Simulation summary

crystal  symmetry  functional  remark  result
Ta6FeIn  Pm-3  r2SCAN  -  magnetic moment 0.00 μB per formula unit
monoclinic Hg$_{3}$GeF$_{6}$  C2/m  rev-vdW-DF2  -  magnetic moment per formula unit 0.00 μB
hexagonal LaRh$_{3}$B$_{2}$  P6/mmm  r2SCAN  -  net moment per formula unit 0.00 μB
cubic Co$_{2}$NiAl  Fm$\bar{3}$m  BEEF-vdW  another spin order may be lower  total magnetic moment 2.64 μB per formula unit
cubic Bi$_{4}$Ni$_{6}$O$_{19}$  I23  r2SCAN  -  net magnetisation 1.99 μB per formula unit
RaCaSb  I4/mmm  PBEsol  -  net moment per formula unit 0.00 μB
tetragonal LaPt$_{2}$Si$_{2}$  I4/mmm  r2SCAN  -  total magnetic moment per formula unit 0.00 μB
tetragonal AcPt$_{2}$Sn$_{2}$  I4/mmm  r2SCAN  -  total magnetic moment per formula unit 0.00 μB
FeNi3B2  Fmm2  AM05  not the ground state  total magnetic moment 2.13 μB per formula unit
monoclinic NiC$_{4}$N$_{2}$H$_{8}$O$_{4}$  C2/m  vdW-DF2  other calculations of this phase find no net moment  magnetic moment 2.00 μB/formula unit
orthorhombic In$_{2}$CuMnS$_{4}$  Pmm2  r2SCAN  another spin order may be lower  total spin moment 4.34 μB per formula unit
orthorhombic SrBiO$_{2}$Cl  Cmcm  r2SCAN  -  magnetic moment 0.00 μB/formula unit
monoclinic Rb$_{2}$BaCrI$_{6}$  P2$_{1}$/c  r2SCAN+rVV10  the magnetic order is undecided  total spin moment 4.0 μB per formula unit
L12 ScGa$_{3}$  -  r2SCAN  -  total magnetic moment 0.00 μB per formula unit
tetragonal YFe$_{4}$Al$_{4}$Si$_{4}$  I4/mmm  r2SCAN  -  total magnetic moment 0.00 μB/formula unit
tetragonal Ti$_{2}$CoH$_{2}$  I4/mmm  PBEsol  another spin order may be lower  net magnetic moment 0.75 μB/formula unit
hexagonal ThCuGa  P6$_{3}$/mmc  r2SCAN  -  M$_{tot}$ per f.u. 0.00 Bohr magnetons
rhombohedral RbTaB$_{6}$O$_{12}$  R$\bar{3}$c  r2SCAN+rVV10  -  magnetic moment 0.00 μB per formula unit
FePt2Au  P4/mmm  v2-sregTM  -  net moment 3.64 μB/formula unit
tetragonal Y$_{2}$CoAg  P4/mmm  HSE06  doubtful; another spin order may be lower  magnetic moment per formula unit 0.61 μB
tetragonal CsLi$_{3}$Cl$_{4}$  I$\bar{4}$m2  r2SCAN+rVV10  -  net moment per formula unit 0.00 μB
rhombohedral Ca$_{2}$NiMnO$_{6}$  R3  r2SCAN+U  the magnetic order is undecided  total magnetic moment per formula unit 3.0 μB
rhombohedral MnIr$_{5}$Zn$_{3}$Sn  R3m  r2SCAN  -  total magnetic moment 3.95 μB/formula unit
rhombohedral Bi$_{4}$Te$_{5}$S  R$\bar{3}$m  rev-vdW-DF2  -  magnetic moment per formula unit 0.00 μB
tetragonal Sc$_{5}$Zr$_{4}$Zn  P4/mmm  r2SCAN  -  total spin moment per formula unit 0.05 μB
CuNb2O6  Pbcn  r2SCAN+U  -  net magnetic moment 0.00 μB per formula unit
hexagonal V$_{4}$GaC$_{3}$  P6$_{3}$/mmc  r2SCAN  -  net moment 0.00 μB/formula unit
monoclinic PtCo$_{4}$Pd  P2/m  N12  another spin order may be lower  total magnetic moment 7.17 μB/formula unit
orthorhombic Ti$_{3}$WO$_{8}$  Immm  PBEsol+SOC  another spin order may be lower  total spin moment per formula unit 1.04 μB
monoclinic Ba$_{2}$Cu$_{3}$O$_{4}$Br$_{2}$  C2/m  r2SCAN+rVV10  the magnetic order is undecided  total spin moment 1.00 μB/formula unit
orthorhombic Ge$_{2}$NbO$_{6}$  Cmcm  r2SCAN  -  magnetic moment 0.00 μB per formula unit
tetragonal Ba$_{2}$LaBiO$_{6}$  I4/m  r2SCAN  -  magnetic moment per formula unit 0.00 μB